Computed values

formula  symmetry  system  functional  mean lattice thermal conductivity at 300 K by the Boltzmann equation in a learned potential [W/(m K)]  lattice thermal conductivity in its best direction at 300 K by the Boltzmann equation in a learned potential [W/(m K)]  lattice thermal conductivity in its worst direction at 300 K by the Boltzmann equation in a learned potential [W/(m K)]  ratio of the best direction's lattice thermal conductivity to the worst's at 300 K by the Boltzmann equation in a learned potential  mean lattice thermal conductivity with one isotope of each element at 300 K by the Boltzmann equation in a learned potential [W/(m K)]  mean width of the phonons, as a share of their frequency, at 300 K by the Boltzmann equation in a learned potential [%]
cobaltite (CoAsS)  -  temperature: 300  Boltzmann equation in PET-MAD, on a structure that the potential relaxed and DFT didn't  27.61  30.12  24.79  1.21  27.74  0.3
NaCuO₂  Cmcm  temperature: 300  Boltzmann equation in PET-MAD, on a structure that the potential relaxed and DFT didn't  8.95  18.42  4.01  4.59  9.04  2.4